Calculated properties

palmierite-type strontium orthovanadate, uniaxial [1-100] strain of -0.75%; rSCAN; theoretical band gap 4.02 eV [lab value: unstrained Sr3V2O8 (rhombohedral, R-3m): optical gap 3.85 eV (fundamental absorption boundary, optical absorption)]
Ca2BiVO6 (Cmc21), N on O's site, site 4a at 0 0.05 0.32; r²SCAN with HSE06 band edges; zero phonon line (electron capture at charge 0) 3.34 eV; relaxation energy (electron capture at charge 0) 1.07 eV; mean phonon energy (electron capture at charge 0) 69 meV; lower bound on the Huang Rhys factor (electron capture at charge 0) 15.4; emission peak if radiative (electron capture at charge 0) 2.28 eV
caesium hexafluoroiridate(IV) (P-3m1); r2SCAN meta-GGA; shear modulus 11.5 GPa; Young's modulus 29.9 GPa; Poisson ratio 0.30; density 5.65 g/cm³; hydrostatic bulk modulus 24.7 GPa; universal anisotropy index 0.28
Co1 Ge2 Ir1 V2 (Pm), Pd substituting for Ir (site 3 of 4), 1 out of 8; HSE06 hybrid DFT; theoretical widest gap near the Fermi level 1.206 eV; theoretical gap between filled and empty levels 0.000 eV
CuInW2O8 (C2/c); r2SCAN meta-GGA; electronic permittivity 7.68; ionic permittivity 10.3; refractive index 2.77; birefringence 0.442; reflectance below the gap 0.220; electronic polarisability 22.9 Å³ per formula unit
Ag4 Al1 (I4/m); MACE-MPA-0 (machine-learned potential); formation energy -0.05 eV/atom
Cs1 K1 O7 Rb2 V2 (C2/m); r2SCAN meta-GGA; electron effective mass 4.80 m_e
C4H4CoN2O6V2 (C2/c); r²SCAN+rVV10; largest spin moment within a sphere 2.49 μB; mean spin splitting in the top 1 eV of filled states 0.018 eV; mean spin splitting in the bottom 1 eV of empty states 0.029 eV; best other order less best altermagnet 0.6 meV per magnetic atom
La1 O6 Ru1 Sr1 Zn1 (F-43m); Meep, on r²SCAN with the gap of HSE06; wire-grid extinction ratio at 365 nm 9.0 dB; wire-grid transmittance at 365 nm 78 %
N1 Zr2 (I41/amd); r2SCAN meta-GGA; phonon energy below which half of the resistivity at 77 K lies 15 meV
N1 P3 Sc8 Se4 (R-3m); r2SCAN meta-GGA; electrons per atom (filled shells, Se 4p) 4.8; band centre from the Fermi level (filled shells, Se 4p) -4.48 eV
Mn1 Na1 O5 P1 (P-1), shear strain of +4.5% between the [001] and [010] directions; r2SCAN meta-GGA (remark: doubtful); hole mass (harmonic mean over directions) 1.938 m_e
Ag1 Lu1 Te2 (P-421m); r²SCAN+rVV10; formation energy -0.99 eV/atom
CsRb2As (Fm-3m); DFT (PBEsol); formation energy -0.27 eV/atom
Cr1 In2 Ni9 (P4/mmm); r2SCAN meta-GGA; interband ε2 (0.5 eV) 78; interband ε2 (0.75 eV) 77; interband ε2 (1 eV) 80; interband ε2 (1.25 eV) 57; interband ε2 (1.5 eV) 44; interband ε2 (2 eV) 23
As4 Hg1 Mg1 Si2 (I-4), (001) surface plane, half a plane of HgSi termination above 2 As, from the bulk band edges; HSE06 hybrid DFT; surface ionization energy 5.40 eV
Bi2 O1 S2 (Cmc21); r²SCAN + SOC (remark: The undoped crystal's own electrons and holes change the coefficient by 10 μV/K or more up to 10¹⁸ per cm³ at 900 K, and the second set's often at heavier doping and lower temperature too. Those values hang on the gap, and on giving electrons and holes the same relaxation time. r2SCAN usually makes a gap too narrow. HSE06 gives these bands a gap of 1.29 eV); undoped Seebeck coefficient with scattering by density of states (600 K) -673 μV/K; undoped Seebeck coefficient with scattering by density of states (900 K) -442 μV/K
Ba4B2ON4 (Cmce); r2SCAN meta-GGA; electrons per atom (filled shells, Ba 5p) 5.9; band centre from the valence band top (filled shells, Ba 5p) -11.72 eV; electrons per atom (filled shells, B 2p) 1.6; band centre from the valence band top (filled shells, B 2p) -2.72 eV; electrons per atom (filled shells, O 2p) 5.4; band centre from the valence band top (filled shells, O 2p) -1.37 eV
crystalline MoNbN2–amorphous ZrO2 interface, interfacial oxygen 7 nm⁻²; r2SCAN meta-GGA (remark: a learned potential made the glass; this method failed its lab check); effective work function 5.091 eV
RbMgP (P4/nmm); r2SCAN meta-GGA; r2SCAN gap without the coupling 2.18 eV
Ag1 Ga1 Mg2 Te4 (I-42m); G₀W₀@r²SCAN; least direct gap by G0W0 from r2SCAN 2.57 eV; excess of the least direct gap over the band gap by G0W0 from r2SCAN 0.00 eV
amorphous Ge22Sb42Se36; r²SCAN+rVV10 (remark: a learned potential made the glass); density 5.40 g/cm³
O6 Se1 Sr1 V1 (P-31c), 300 K; r2SCAN meta-GGA; median free path (heat carriers) 20 nm; median speed (heat carriers) 3.2 km/s; median lifetime (heat carriers) 6.1 ps
BaTe2(101)/MgB7(001) stack; r²SCAN+rVV10; work of separation 1.86 J/m²; shortest distance across 2.25 Å; interface dipole -0.17 eV
Ca1 F4 Mg1 (P4/nbm); r2SCAN meta-GGA; quadrupole coupling size (Mg) 6.40 MHz; highest NQR line (Mg) 1.92 MHz; field gradient Vzz (F) 2.11 ×10²¹ V/m²; field gradient's asymmetry (F) 0.73
CaGeN2(001)/Ge(100) stack; r²SCAN+rVV10; shortest distance across 1.84 Å
CaYZn2Al2 (P-3m1); r2SCAN meta-GGA; states at the Fermi level per eV per atom of its element (Ca 3d) 0.44; states at the Fermi level per eV per atom of its element (Y 4d) 0.66; states at the Fermi level per eV per atom of its element (Zn 3d) 0.014; states at the Fermi level per eV per atom of its element (Al 3p) 0.45
Am2 O5 Ra3 Te1 (Pmmm); r2SCAN meta-GGA; distance to the next valence band of its spin 0.00 eV
mercuric cyanamide (P21/c), ε_biax = -1.5% in the (010) plane; rVV10; energy relative to the unstrained cell 1.502 meV/atom; mean in-plane stress, positive in tension -1.040 GPa
C2 Si1 Ti3 (P63/mmc), pressure: 3 GPa; DFT-LDA; density of states within about 0.4 eV of the Fermi level 0.310 states/eV per atom
Dy2 O4 Sr1 (Pnma); HSE06 hybrid DFT (remark: 4f levels left out); theoretical band gap 5.23 eV
BaSr(O2)2 (C2/m), holes; HSE06 + SOC; Seebeck coefficient at 900 K (doping 1e+18 per cm³) 871 μV/K; Seebeck coefficient at 900 K (doping 1e+19 per cm³) 673 μV/K; Seebeck coefficient at 900 K (doping 1e+20 per cm³) 475 μV/K; Seebeck coefficient at 900 K (doping 1e+21 per cm³) 284 μV/K